Computed values

| Formula | Symmetry | System | Method | Remark | Result |
|---|---|---|---|---|---|
| orthorhombic cesium samarium copper selenide (CsSm2CuSe4) | Cmcm | - | r2SCAN+rVV10 | - | elastic stiffness constant C44 21.8 GPa; elastic stiffness constant C55 25.9 GPa; elastic stiffness constant C66 40.2 GPa |
| CsYVS4 | P21/m | - | r2SCAN+rVV10 | - | E_VBM − E_VBM(opposite spin) 1.58 eV; conduction band edge splitting ΔE_c between spin channels 0.61 eV |
| orthorhombic Al2GeS4 | Cccm | - | r2SCAN | - | electron DOS mass m_de 2.7 mₑ; conduction-band effective DOS at 300 K 1.1e+20 cm⁻³; E_CB2 − E_CB1 0.00 eV; hole effective mass m_h* 0.67 mₑ; effective hole mass for density of states calculations 1.1 mₑ; effective valence band density of states (300 K) 3e+19 cm⁻³ |
| monoclinic vanadium bromide (VBr3) | C2/c | - | r2SCAN+U+rVV10 | - | site-averaged V spin moment (incl. induced contributions) 2 μB |
| tetragonal Ti3Nb2In intermetallic | P4/mmm | - | r2SCAN | - | average Bader charge of Ti 0.80 e; average Bader charge of Nb -0.73 e; average Bader charge of In -0.94 e |
| TlPbCuAs2S5 | P-1 | - | a photodiode's simulation (drift-diffusion, with HSE06's gap and AMSET on r2SCAN's bands) | for evenly absorbed light, since the calculation absorbs none | photodetector bandwidth 0.37 GHz; saturation current density J_sat 191.9 A/cm² |
| tetragonal Al2SiTe | I-42d | silicon on the aluminum site (SiAl) | r2SCAN+rVV10 with HSE06 band edges | - | ε(+1/-1) − E_v 1.26 eV; E_c − ε(+1/-1) 0.32 eV |
| K3Ag3As2 | R-3m | interstitial H, in the growth that favours it most | r2SCAN+rVV10 with HSE06 band edges | - | formation energy ΔE_f with the Fermi level at the center of the bandgap 1.41 eV |